VCu₃Ba₂S₆ (C2/c, #15) was studied in DFT-r2SCAN, where its E_f equals -1.26 eV atom⁻¹.
RhCoCuF₆ (Pc, #7) was studied in r²SCAN+U, where its E_f equals -1.85 eV atom⁻¹.